Computed values

formula & symmetry & functional & E_hull [meV atom⁻¹] & cohesive energy [eV per atom] & total DOS at the Fermi energy [per eV per atom] & band-structure Sommerfeld coefficient γ_band [mJ/(mol K²)] & density [g/cc] \\
\hline
Cu2SiP2 & I-42d & r2SCAN & 64 & 3.99 & 0.03 & 0.35 & 4.61 \\